Computed values

DFT (r2SCAN) gives Ca<sub>3</sub>Ag in Pnma a formation energy from the elements of -0.18 eV/atom.

r2SCAN+rVV10 predicts that Zn<sub>3</sub>Al<sub>2</sub>Ge<sub>3</sub>P<sub>8</sub> in I-43m has a formation energy from the elements of -0.33 eV/atom.

DFT (r2SCAN) predicts that ordered NiIn<sub>0.5</sub>Ga<sub>0.5</sub> in Pmm2 (no spin) has a formation energy from the elements of -0.30 eV/atom.

AM05 gives Ga<sub>3</sub>SnCN<sub>3</sub> in Pm (remark: doubtful: it includes the strain energy of another functional's geometry) a formation energy from the elements of -0.18 eV/atom.

PET-OMAD-S+D3(BJ) (machine-learned potential) predicts that Mg2SnSe4 in Fd-3m has a formation energy from the elements of -0.81 eV/atom.

PET-OMat-S (machine-learned potential) gives PdAu<sub>2</sub> in Cmcm a formation energy from the elements of -0.11 eV/atom.

r2SCAN+rVV10 predicts that BaTiS4 in C2/c has a formation energy from the elements of -1.52 eV/atom.

r2SCAN+rVV10 predicts that BeSi2CN2 in I-4m2 has a formation energy from the elements of -1.03 eV/atom.

DFT (PBEsol) gives Cu<sub>2</sub>CaSiSe<sub>4</sub> in I-42m a formation energy from the elements of -0.66 eV/atom.

Experimentally, ZrO2 (α, monoclinic, P21/c) has a formation enthalpy of -263.04 kcal/mol (single crystal, 298.15 K). DFT (r2SCAN) gives t-ZrO<sub>2</sub> (no spin) a formation energy from the elements of -3.71 eV/atom.

DFT-LDA predicts that Mg<sub>4</sub>Bi<sub>2</sub>O in I4/mmm has a formation energy from the elements of -0.98 eV/atom.

MACE-MPA-0 (machine-learned potential) gives keutschite (AgCu<sub>2</sub>AsS<sub>4</sub>) a formation energy from the elements of -0.17 eV/atom.

DFT (r2SCAN) predicts that Co<sub>4</sub>PtZn<sub>4</sub> in I4/mmm has a formation energy from the elements of -0.10 eV/atom.

WC gives LaCoZn in P-6m2 a formation energy from the elements of -0.09 eV/atom.

DFT (PBEsol) gives BaCu<sub>4</sub>Te<sub>2</sub> in Cmmm a formation energy from the elements of -0.36 eV/atom.

DFT (r2SCAN) gives Sc<sub>4</sub>Pd<sub>2</sub>Ga in R-3m a formation energy from the elements of -0.66 eV/atom.